DFT results

According to r²SCAN, TaNbWOs in F-43m, No. 216 has a magnetic moment of 0.00 μB/formula unit.
At the r²SCAN level, Pd6SiAs2 in P-62m, No. 189 shows a magnetic moment of 0.00 μB/formula unit.
According to GGA-PBE, BaSrIr in F-43m has a magnetic moment of 0.00 μB/formula unit.
According to r²SCAN, KPd2As2 in I4/mmm, No. 139 has a magnetic moment of 0.00 μB/formula unit.
At the GGA-PBE level, Heusler MnFe2Si (remark: other calculations of this phase find no net moment) shows a magnetic moment of 3.00 μB/formula unit.
At the r²SCAN level, Rb3NaW2O8 in P-3m1 shows a magnetic moment of 0.00 μB/formula unit.
According to HSE06+D3, AlSi8S in P-3m1, No. 164 has a magnetic moment of 0.00 μB/formula unit.
According to GGA-PBEsol, TaCrN2 in P4/mmm, No. 123 (remark: another spin order may be lower) has a magnetic moment of 2.40 μB/formula unit.
According to r²SCAN, BaGd2Te4 in Pnma (remark: the magnetic order is undecided) has a magnetic moment of 0.00 μB/formula unit.
At the r²SCAN level, Y2AgGa in Fm-3m, No. 225 shows a magnetic moment of 0.00 μB/formula unit.
At the HSE level, Be5Se3S2 in Cmc21, No. 36 shows a magnetic moment of 0.00 μB/formula unit.
According to r²SCAN, Y3NiHfN5 in P-1, No. 2 (remark: the magnetic order is undecided) has a magnetic moment of 0.1 μB/formula unit.
At the r²SCAN+rVV10 level, Fe3CoB4 in Pm (remark: other calculations of this phase find no net moment) shows a magnetic moment of 5.38 μB/formula unit.
At the HSE06+D3 level, HgZn2Te3 in Imm2 shows a magnetic moment of 0.00 μB/formula unit.
At the r²SCANh level, Ge2Si in P43212, No. 96 shows a magnetic moment of 0.00 μB/formula unit.
According to r²SCAN, La5Y2Mg in Fmm2, No. 42 has a magnetic moment of 0.73 μB/formula unit.
According to r²SCAN, BaPtSn in P213, No. 198 has a magnetic moment of 0.00 μB/formula unit.
According to r²SCAN+rVV10, CaRhAs in P213 has a magnetic moment of 0.00 μB/formula unit.
At the WC level, GeNi2O4 in Fd-3m, No. 227 (remark: other calculations of this phase find no net moment) shows a magnetic moment of 4.00 μB/formula unit.
According to r²SCAN, Sr16W8O39S in P1 has a magnetic moment of 0.00 μB/formula unit.
According to TM, GdCu2 in Fd-3m, No. 227 (remark: another spin order may be lower) has a magnetic moment of 7.52 μB/formula unit.
At the r²SCAN+rVV10 level, MgHgSeS in R3m, No. 160 shows a magnetic moment of 0.00 μB/formula unit.
At the HSE level, Ni5O6 in C2/m, No. 12 shows a magnetic moment of 0.00 μB/formula unit.
At the r²SCAN level, CoO in R-3m shows a magnetic moment of 0.00 μB/formula unit.
At the r²SCAN level, ZrNbO3N in P-1, No. 2 shows a magnetic moment of 0.00 μB/formula unit.
At the GGA-PBE level, Li3Ni2Ga3 in Pn-3m, No. 224 shows a magnetic moment of 0.00 μB/formula unit.
According to r²SCAN, MnCo8 in I4/mmm, No. 139 has a magnetic moment of 18.0 μB/formula unit.
At the r²SCAN level, Ta2Cr3Co in R-3m, No. 166 shows a magnetic moment of 3.39 μB/formula unit.
According to r²SCAN, Cr12FeSi26 in I4/m, No. 87 (remark: the magnetic order is undecided) has a magnetic moment of 1.61 μB/formula unit.
At the r²SCAN level, BaI2Cl4 in I4/mmm, No. 139 shows a magnetic moment of 0.00 μB/formula unit.
At the r²SCAN level, La6CO2N2 in C2/m, No. 12 shows a magnetic moment of 1.2 μB/formula unit.
At the GGA-PBE level, Ag3CrClO4 in P4/nmm, No. 129 shows a magnetic moment of 0.00 μB/formula unit.